Calculated properties

tetragonal Al5NP4 (space group I-4) by PBE0 → calculated energy gap 2.9 eV
tetragonal GaHfS (space group P4/nmm) by r2SCAN → ε″ (interband, 3 eV) 9.8, ε″ (interband, 5 eV) 11
KVH2Cl8 (space group P-1) by r2SCAN+rVV10 → phonon cut-off frequency ν_max 2598 cm^-1, highest longitudinal-optic mode frequency at the Brillouin zone centre 2598 cm^-1, phonon band centre 316 cm^-1, Debye temperature from the mean phonon frequency 607 K, largest phonon DOS gap 2085 cm^-1, zero-point energy 58.9 meV atom⁻¹
L12 MnZn3 (space group Pm-3m) by r2SCAN → net spin moment 0.0 μB per atom
hexagonal Mg3NiRh2Zn3 (space group P-62m) by r2SCAN (remark: metallic, and in good metals electrons carry most of the heat) → Pugh's ratio B/G 2.96, longitudinal speed of sound 4.81 km s⁻¹, shear wave velocity 2.32 km s⁻¹, average sound velocity 2.61 km s⁻¹, Debye temperature (ΘD) 317 K, minimum lattice thermal conductivity 0.87 W/(m K)
YIrGa4 (space group Pmma) by r2SCAN → ε″ (interband, 0.5 eV) 12, ε″ (interband, 0.75 eV) 18, ε″ (interband, 1 eV) 24, ε″ (interband, 1.25 eV) 29, ε″ (interband, 1.5 eV) 34, ε″ (interband, 2 eV) 31
U(P2S6)2 (space group I41/a), (101) surface, ending in 2 S over S and P, from the bulk band edges by HSE06 → CBM depth below vacuum 4.7 eV
HfSeS (space group P3m1), electrons by r2SCAN + SOC (remark: The undoped crystal's own electrons and holes change the coefficient by 10 μV/K or more up to 10¹⁸ per cm³ at 900 K, and the second set's often at heavier doping and lower temperature too. Those values hang on the gap, and on giving electrons and holes the same relaxation time. r2SCAN usually makes a gap too narrow. HSE06 gives these bands a gap of 1.28 eV) → highest power factor normalised by the relaxation time at 300 K with a Seebeck coefficient of magnitude no less than 100 microvolts per K 28 ×10¹⁰ W/(m K² s)
V2Co3Ni3 (space group Pmmm) by r2SCAN → occupation n_3d per V atom 3.9, mean energy of the filled vanadium 3d states measured from the Fermi level -2.93 eV, occupation n_3d per Co atom 7.8, mean energy of the filled cobalt 3d states measured from the Fermi level -2.60 eV, occupation n_3d per Ni atom 8.8, mean energy of the filled nickel 3d states measured from the Fermi level -2.57 eV
Na3IF2 (space group P-3m1) by LDA → lowest zone-center optical phonon frequency (negative if imaginary) 76.53 cm^-1
cubic H6Li2Ni (space group Fm-3m) by r2SCAN → distance between the nearest nickel and hydrogen atoms 1.48 Å, distance between the nearest lithium and hydrogen atoms 2.26 Å
orthorhombic Al4BaMn (space group Pmma) by r2SCAN → calculated energy gap 0.0 eV